First-principles data

revPBE run on ordered In0.5Ga0.5Sb0.5As0.5 [R3m, rhombohedral] finished: volume of the conventional unit cell (hexagonal axes, 12 atoms) = 368.6 Å³
GGA-PBE run on CoPd [P-6m2, hexagonal] finished: unit cell volume (2 atoms) = 26.76 Å³
N12 run on InAl2P2Sb [Imm2, orthorhombic] finished: unit-cell volume = 287.9 Å³, number of atoms in the cell = 12, volume per atom = 23.99 Å³
GGA-PBEsol run on In2Sc2Ni [Fmmm, orthorhombic] finished: unit cell volume (20 atoms) = 393.1 Å³
r2SCANh run on Ag15CuP16N32 [I-4, tetragonal] finished: unit cell volume = 1394 Å³, number of formula units Z = 2
r²SCAN run on SrCu2Al3 [P6/mmm, hexagonal] finished: conventional cell volume (Z = 1) = 107.5 Å³, volume per atom = 17.91 Å³
GGA-PBEsol run on Fe2NiPt5 [I4/mmm, tetragonal] finished: unit-cell volume = 220.7 Å³, number of atoms in the cell = 16
DFT-LDA run on CaSnCdO3 [P4mm, tetragonal] finished: unit cell volume = 185.6 Å³, number of atoms in the cell = 12
PET-OMAD-S (machine-learned potential) run on chalcopyrite zinc germanium arsenide finished: unit-cell volume (Z = 4) = 359.0 Å³, volume per atom = 22.44 Å³
GGA-PBE run on Dy2YO4I [Cmcm, orthorhombic] finished: unit cell volume = 579.5 Å³, number of formula units Z = 4, volume per atom = 18.11 Å³
r²SCAN run on Mg2VO4 [P4122] finished: cell volume = 294.6 Å³, number of atoms in the cell = 28
GGA-PBE run on HfTiGe2O8 [Immm, orthorhombic] finished: cell volume V = 258.5 Å³, number of formula units Z = 2
HSE run on BeInAlSe2S2 [C2, monoclinic] finished: unit-cell volume = 315.3 Å³, number of formula units Z = 2
GFN1-xTB (tight binding) run on Al3Ga5As8 [Cm] finished: cell volume V = 739.4 Å³, number of formula units Z = 2, volume per atom = 23.11 Å³
GGA-PBEsol run on CaCu2Sn2 [C2/m, monoclinic] finished: unit cell volume = 206.7 Å³, number of atoms in the cell = 10
DFT-LDA run on vacancy-ordered double perovskite Rb2MoCl6 finished: unit cell volume = 880.3 Å³, number of formula units Z = 4, volume per atom = 24.45 Å³
GGA-PBE run on NbAl2Ir [P4/mmm, tetragonal] finished: unit cell volume (4 atoms) = 61.78 Å³
PET-OMAD-S (machine-learned potential) run on Pb3SSeTe [P3m1] finished: cell volume (6 atoms) = 174.4 Å³
r²SCAN run on LiSrBiMoO6 [Pna21] finished: volume of the unit cell (40 atoms) = 656.8 Å³
LAK run on NaBeP [P63/mmc] finished: unit cell volume (6 atoms) = 101.7 Å³
r²SCAN run on Sr2AgGa [P21/m, monoclinic] finished: volume of the conventional unit cell (8 atoms) = 252.3 Å³
r²SCAN run on HfTiCrIr [I4/mmm, tetragonal] (remark: doubtful) finished: volume of the unit cell (Z = 4) = 252.5 Å³
GGA-PBE run on ordered Al0.5In1.5O3 [R3, rhombohedral] finished: conventional cell volume (hexagonal axes, 30 atoms) = 357.7 Å³
MACE-MPA-0+D3(BJ) (machine-learned potential) run on ordered W0.75Mo0.25STe0.25Se0.75 [Pm, monoclinic] finished: unit-cell volume = 235.8 Å³, number of atoms in the cell = 12